Computed values

Experiment gives Pb2TeO5 (C2/c) a density of 8.806 g/cm³ (ottoite, calculated from X-ray cell). Within r²SCAN, Pb2TeO5 [C2/c] is found to have a calculated density of 8.70 g/cm^3, a formation energy with respect to competing phases of -29 meV/atom and a cohesive energy of 4.02 eV atom⁻¹.